Compound, Space group, System, Functional, Remark, Result
V5CN4, "R-3m, #166", -, r²SCAN, -, density of states N(E) averaged over approximately EF ± 0.2 eV 0.766 states/eV per atom
Cd6LaSc, "P4/mmm, #123", (001) in-plane biaxial strain of +0.8%, r²SCAN, -, density of states N(E) averaged over approximately EF ± 0.2 eV 0.383 states/eV per atom; energy difference ΔE with respect to the unstrained lattice 0.450 meV atom⁻¹; mean in-plane normal stress in the tension-positive convention 0.376 GPa
Pd3Co3Pt2Ni2, P4mm, on the lattice of Fe3Co3Pt2Ni2, GGA-PBEsol, -, density of states N(E) averaged over approximately EF ± 0.2 eV 1.471 states/eV per atom; near-EF spin polarization -37.89 %; max. atomic spin moment ms 1.817 μ_B
Rh3Pb2S2, R-3m, +0.8% biaxial strain in the (0001) plane, optB88-vdW, -, density of states N(E) averaged over approximately EF ± 0.2 eV 0.548 states/eV per atom; energy difference ΔE with respect to the unstrained lattice 1.710 meV atom⁻¹; mean in-plane normal stress in the tension-positive convention 1.248 GPa
V3FeAl2C2, "P3m1, #156", (0001) in-plane biaxial strain of +2%, GGA-PBEsol, -, density of states N(E) averaged over approximately EF ± 0.2 eV 0.526 states/eV per atom; near-EF spin polarization -17.50 %; max. atomic spin moment ms 1.424 μ_B; energy difference ΔE with respect to the unstrained lattice 9.117 meV atom⁻¹; mean in-plane normal stress in the tension-positive convention 6.333 GPa
Nb3Ag2, "I4/mmm, #139", -, r2SCAN-L, -, density of states N(E) averaged over approximately EF ± 0.2 eV 0.698 states/eV per atom
Ta2Co, "I4/mcm, #140", -, LAK, "doubtful: the average over energy may be far from the value at the Fermi level itself, and can even change the other way", density of states N(E) averaged over approximately EF ± 0.2 eV 0.869 states/eV per atom
(010) La2PdCu surface, "Amm2, #38", 5.9 Å thin film, GGA-PBEsol, -, density of states N(E) averaged over approximately EF ± 0.2 eV 1.071 states/eV per atom
YScB4, P6/mmm, -, DFT-LDA, -, density of states N(E) averaged over approximately EF ± 0.2 eV 0.319 states/eV per atom
(001) YRh4Ge2 surface, "P4_2/mnm, #136", 9.6 Å thin film, GGA-PBEsol, -, density of states N(E) averaged over approximately EF ± 0.2 eV 0.947 states/eV per atom
Mg4AuCu2Al, C2/m, +1.5% shear strain between [100] and [010], GGA-PBEsol, -, density of states N(E) averaged over approximately EF ± 0.2 eV 0.285 states/eV per atom; energy difference ΔE with respect to the unstrained lattice 0.425 meV atom⁻¹; shearing stress 0.553 GPa
TiPt2Se6, P-3m1, at 4 GPa, r²SCAN, -, density of states N(E) averaged over approximately EF ± 0.2 eV 0.235 states/eV per atom
NpPd2Ge2, "I4/mmm, #139", -, PBEsol+SOC, -, density of states N(E) averaged over approximately EF ± 0.2 eV 1.546 states/eV per atom; max. atomic spin moment ms 3.256 μ_B; maximum on-site orbital magnetic moment (absolute value) 3.378 μ_B
Mg3Pd3In, "R-3m, #166", -, WC, -, density of states N(E) averaged over approximately EF ± 0.2 eV 0.372 states/eV per atom
(110) LaYAuZn surface, "P4mm, #99", 7.7 Å thin film, r²SCAN, doubtful, density of states N(E) averaged over approximately EF ± 0.2 eV 0.779 states/eV per atom
BaRh2In, -, "thin (10-10)-oriented layer, thickness ≈ 12 Å, indices referred to the ordered cell, Ir substituted for the outermost Rh", HSE, -, density of states N(E) averaged over approximately EF ± 0.2 eV 0.231 states/eV per atom
Ag4CuIn3, "P3m1, #156", (11-20) in-plane biaxial strain of +0.8%, GGA-PBEsol, -, density of states N(E) averaged over approximately EF ± 0.2 eV 0.275 states/eV per atom; energy difference ΔE with respect to the unstrained lattice 0.880 meV atom⁻¹; mean in-plane normal stress in the tension-positive convention 1.020 GPa
ZrTa3C3Si, "R3m, #160", -, SG4, -, density of states N(E) averaged over approximately EF ± 0.2 eV 0.489 states/eV per atom
ScTiN, Pnma, "(010) surface, 9.4 Å film", GGA-PBEsol, -, density of states N(E) averaged over approximately EF ± 0.2 eV 0.859 states/eV per atom
PtPd3Ni4, "I4/mmm, #139", (001) in-plane biaxial strain of +1.5%, GGA-PBEsol, -, density of states N(E) averaged over approximately EF ± 0.2 eV 1.571 states/eV per atom; near-EF spin polarization -67.39 %; max. atomic spin moment ms 0.754 μ_B; energy difference ΔE with respect to the unstrained lattice 3.679 meV atom⁻¹; mean in-plane normal stress in the tension-positive convention 2.930 GPa
MoCr4Al, F-43m, -, WC, -, density of states N(E) averaged over approximately EF ± 0.2 eV 0.620 states/eV per atom
Mg3Y4Sn, "R-3m, #166", -, WC, -, density of states N(E) averaged over approximately EF ± 0.2 eV 0.788 states/eV per atom
YScC, "P2/m, #10", uniaxially strained by +1.6% along [010], HSE, -, density of states N(E) averaged over approximately EF ± 0.2 eV 0.437 states/eV per atom; energy difference ΔE with respect to the unstrained lattice 2.550 meV atom⁻¹; uniaxial stress (tension positive) 2.623 GPa
Rh2Ni3, I4/mmm, -, r2SCAN+SOC, -, density of states N(E) averaged over approximately EF ± 0.2 eV 1.052 states/eV per atom; max. atomic spin moment ms 0.887 μ_B; maximum on-site orbital magnetic moment (absolute value) 0.060 μ_B